First-principles data

formula, symmetry, case, theory, volume per atom [Å^3/atom]
cubic PuGa, Pm-3m, -, PBEsol, 21.1
La6AsP3Se2, C2, +2.4% biaxial strain in the (100) plane, r2SCAN, 29.1